{"compound": "Co4AsP3", "space_group": "Pm", "method": "r2SCAN meta-GGA", "energy above hull [meV/atom]": 43, "cohesive energy [eV/atom]": 4.40, "states at Fermi level [per eV per atom]": 0.30, "unenhanced Sommerfeld coefficient [mJ/(mol K²)]": 5.76, "density [g/cm³]": 7.10}
{"compound": "TiNbMoCo", "space_group": "F-43m, no. 216", "method": "r2SCAN meta-GGA", "energy above hull [meV/atom]": 107, "cohesive energy [eV/atom]": 5.53, "states at Fermi level [per eV per atom]": 0.42, "unenhanced Sommerfeld coefficient [mJ/(mol K²)]": 3.96, "density [g/cm³]": 8.18}
{"compound": "Ag2AlCr2S6", "space_group": "C2/m", "method": "r2SCAN meta-GGA", "vibrational entropy (50 K) [J/(mol K)]": 44, "vibrational entropy (100 K) [J/(mol K)]": 108, "vibrational entropy (200 K) [J/(mol K)]": 228, "vibrational entropy (298 K) [J/(mol K)]": 320, "vibrational entropy (600 K) [J/(mol K)]": 499, "vibrational entropy (1000 K) [J/(mol K)]": 637}
{"compound": "non-crystalline ZnO-Al2O3-In2O3-SiO2 (molar ratio 68.3:16.1:8.1:7.5)", "method": "r2SCAN+rVV10", "remark": "a learned potential made the glass", "vibrational entropy at 300 K [k_B per atom]": 2.41, "zero-point energy [meV/atom]": 71.0}
{"compound": "Ba2Au6GaAl", "space_group": "C2/m, no. 12", "method": "r2SCAN meta-GGA", "energy above hull [meV/atom]": 47, "cohesive energy [eV/atom]": 3.73, "states at Fermi level [per eV per atom]": 0.34, "unenhanced Sommerfeld coefficient [mJ/(mol K²)]": 7.9, "density [g/cm³]": 10.47, "formation energy with spin-orbit coupling [eV/atom]": -0.622}
{"compound": "LaGa2", "space_group": "I41/amd", "method": "r2SCAN meta-GGA", "energy above hull [meV/atom]": 23, "cohesive energy [eV/atom]": 4.00, "states at Fermi level [per eV per atom]": 0.57, "unenhanced Sommerfeld coefficient [mJ/(mol K²)]": 4.05, "density [g/cm³]": 6.48, "lab value": "LaGa2 (P6/mmm): Sommerfeld coefficient 5.1 mJ/(mol K²) (specific heat)"}
{"compound": "a-Si20Ta80", "method": "r2SCAN meta-GGA", "remark": "a learned potential made the glass", "vibrational entropy at 300 K [k_B per atom]": 4.29, "zero-point energy [meV/atom]": 31.1}
{"compound": "La4CoBiSb", "space_group": "Amm2, no. 38", "method": "PBEsol+DMFT", "electronic heat capacity coefficient γ [mJ/(mol K²)]": 13.888}
{"compound": "Ta4W3", "space_group": "Cm", "method": "r2SCAN meta-GGA", "energy above hull [meV/atom]": 15, "cohesive energy [eV/atom]": 8.04, "states at Fermi level [per eV per atom]": 0.75, "unenhanced Sommerfeld coefficient [mJ/(mol K²)]": 12.32, "density [g/cm³]": 17.8, "formation energy with spin-orbit coupling [eV/atom]": -0.077}
{"compound": "Fe2Pd9Zn", "space_group": "P4/mmm, no. 123", "method": "r2SCAN meta-GGA", "energy above hull [meV/atom]": 23, "cohesive energy [eV/atom]": 4.19, "states at Fermi level [per eV per atom]": 0.70, "unenhanced Sommerfeld coefficient [mJ/(mol K²)]": 19.7, "density [g/cm³]": 10.89}
{"compound": "LaAg8Sn3", "space_group": "P3m1, no. 156", "method": "r2SCAN meta-GGA", "energy above hull [meV/atom]": 149, "cohesive energy [eV/atom]": 3.11, "states at Fermi level [per eV per atom]": 0.35, "unenhanced Sommerfeld coefficient [mJ/(mol K²)]": 9.8, "density [g/cm³]": 8.94, "formation energy with spin-orbit coupling [eV/atom]": -0.048}
{"compound": "InAl4Sb5", "space_group": "I-4", "method": "r2SCAN meta-GGA", "lowest optical phonon at the zone centre (negative if imaginary) [cm⁻¹]": 69.14, "mean linear thermal expansion coefficient at 300 K [10⁻⁶/K]": 4.707, "mean Grüneisen parameter at 300 K": 0.602, "heat capacity at constant pressure at 300 K [J/(mol K)]": 230.7, "entropy at 298.15 K [J/(mol K)]": 343.4}
{"compound": "Y2FeAl3", "space_group": "P63/mmc", "method": "r2SCAN meta-GGA", "energy above hull [meV/atom]": 12, "cohesive energy [eV/atom]": 4.39, "states at Fermi level [per eV per atom]": 0.64, "unenhanced Sommerfeld coefficient [mJ/(mol K²)]": 9.06, "density [g/cm³]": 4.48}
{"compound": "SrAg4", "space_group": "I4/mmm", "method": "r2SCAN meta-GGA", "energy above hull [meV/atom]": 70, "cohesive energy [eV/atom]": 2.79, "states at Fermi level [per eV per atom]": 0.39, "unenhanced Sommerfeld coefficient [mJ/(mol K²)]": 4.55, "density [g/cm³]": 7.46}
{"compound": "Ba3AgAu3", "space_group": "Imm2, no. 44", "method": "r2SCAN meta-GGA", "energy above hull [meV/atom]": 19, "cohesive energy [eV/atom]": 3.43, "states at Fermi level [per eV per atom]": 0.65, "unenhanced Sommerfeld coefficient [mJ/(mol K²)]": 10.78, "density [g/cm³]": 8.21, "formation energy with spin-orbit coupling [eV/atom]": -0.672}
{"compound": "SrPt2Be2", "space_group": "Fddd, no. 70", "method": "r2SCAN meta-GGA", "energy above hull [meV/atom]": 0.0, "cohesive energy [eV/atom]": 4.97, "states at Fermi level [per eV per atom]": 0.09, "unenhanced Sommerfeld coefficient [mJ/(mol K²)]": 1.10, "density [g/cm³]": 9.45, "formation energy with spin-orbit coupling [eV/atom]": -0.798}